DFT results

| Crystal | Space group | Functional | Result |
|---|---|---|---|
| orthorhombic Sr2Ca3CdO6 | Fddd | r²SCAN | unit cell volume 1414 Å³; number of formula units Z 8; volume per atom 14.73 Å³ |
| rhombohedral magnesium orthotellurate | R3 | r²SCAN | unit cell volume (hexagonal axes, Z = 3) 317.4 Å³ |